Ca2Ge3O8 (space group R-3m, No. 166) | DFT-HSE06 | total spin moment: 0.00 μB per formula unit
AgCdVO4 (space group Pnma, No. 62) | PBE+U | net moment: 0.00 μB/formula unit
B2 AuZn | DFT-r2SCAN | magnetic moment: 0.00 μB/formula unit
Ta5Mo2 (space group C2/m, No. 12) | DFT-r2SCAN | total magnetic moment per formula unit: 0.00 μB
Al2O3 (space group Cmc2_1, No. 36) | r2SCAN+D4 | net moment per formula unit: 0.00 μB
K2Ti4O9 (space group C2/c) | r2SCAN+U | net magnetic moment: 0.00 μB per formula unit
NaCuO (space group I4/mmm, No. 139) | DFT-r2SCAN | total magnetic moment per formula unit: 0.00 μB
Ag16Cu8PtP7Se32 (space group P1, No. 1) | DFT-r2SCAN | magnetic moment per formula unit: 0.00 μB
alumotantite (AlTaO4) | r2SCAN+rVV10 | total magnetic moment per formula unit: 0.00 μB
Cs4Au4InBi (space group I-4) | HSEsol | net magnetic moment: 0.00 μB per formula unit
VFeRhPt (space group Pmmm, No. 47) | optB88-vdW (remark: doubtful) | magnetic moment per formula unit: 1.71 μB
K7Ni2O8 (space group P1, No. 1) | DFT-r2SCAN (remark: the magnetic order is undecided) | total magnetic moment: 0.00 μB/formula unit